First-principles data

SnAs2Te4 (space group Cmcm) was studied in r²SCAN+rVV10, where its volume equals 29 A^3/atom. Mg6Pd7Al16 (space group Fm-3m) was studied in r²SCAN, where its ħω_p equals 3.25 eV, its root mean square (RMS) electron velocity on the Fermi surface equals 4.42 ×10⁵ m/s and its λ × ρ0 equals 22.7 ×10⁻¹⁶ Ω m². Within HSE06, La3GeS6 (space group Cmc21) is found to have a largest unsigned sphere-projected magnetic moment among germanium sites of 0.15 μ_B and a largest unsigned sphere-projected magnetic moment among sulfur sites of 0.14 μ_B. a-Si22.8Al4.8Ti4.2B2.8O65.4 was studied in r²SCAN+rVV10 (remark: a learned potential made the glass), where its ion-clamped dielectric constant equals 2.45 and its ε(0) equals 5.27. Zn2SnSiAs4 (space group I-4) was studied in r²SCAN with spin–orbit coupling (remark: The undoped crystal's own electrons and holes change the coefficient by 10 μV/K or more up to 10¹⁸ per cm³ at 900 K, and the second set's often at heavier doping and lower temperature too. Those values hang on the gap, and on giving electrons and holes the same relaxation time. r2SCAN usually makes a gap too narrow. HSE06 gives these bands a gap of 1.31 eV), where its intrinsic σ/τ along the a axis at 600 K equals 0.00061 ×10¹⁸ per Ω m s, its intrinsic σ/τ along the a axis at 900 K equals 0.022 ×10¹⁸ per Ω m s, its ratio of c-axis electrical conductivity to relaxation time at 600 K without doping equals 0.00048 ×10¹⁸ per Ω m s and its ratio of c-axis electrical conductivity to relaxation time at 900 K without doping equals 0.018 ×10¹⁸ per Ω m s. Within r²SCAN with HSE06's shift, a-Al30B10O60 (remark: a learned potential made the glass) is found to have a calculated optical gap E_opt from Tauc extrapolation of 5.940 eV and a RI at 633 nm of 1.625. an orthorhombic Sb2S3(100)/orthorhombic BaTiO3(010) heterostructure was studied in r²SCAN+rVV10 with HSE06 band edges, where its valence-band offset (Sb2S3 minus BaTiO3) equals 1.64 eV and its conduction-band offset (Sb2S3 minus BaTiO3) equals -0.09 eV. Within r²SCAN+rVV10, Sn2SeI2 (space group R-3m) is found to have a ΔEf of -0.5 eV atom⁻¹. Y2AuIn (space group Amm2) was studied in r²SCAN, where its ΔEf equals -0.8 eV atom⁻¹. Within r²SCAN, Ca6Tc2N6H (space group R-3) is found to have a NN Tc–N separation of 1.90 Å, a NN Ca–N separation of 2.40 Å and a NN Ca–H separation of 2.67 Å. Within PBEsol, GaBN2 (space group P3m1) (+2% biaxial strain in the (0001) plane) is found to have an a-axis lattice constant of 2.931 Å, a cell parameter along the c axis of 4.754 Å, a ρ_calc of 5.096 g/cm³, an avg. NN distance rNN of 1.663 Å, a shortest bond length from N to its first coordination sphere of 1.505 Å and a longest N bond length in the first coordination shell of 1.927 Å. Within DD-RSH-CAM, a missing P atom in ordered Ga0.2Al0.8P (space group Imm2) (site 2b at 0 0.5 0.75) (remark: further charges may be stable) is found to have an E(3+/+) - E_VBM of 0.47 eV, an E_CBM - E(3+/+) of 1.98 eV, an E(+/−) - E_VBM of 1.74 eV and an E_CBM - E(+/−) of 0.71 eV.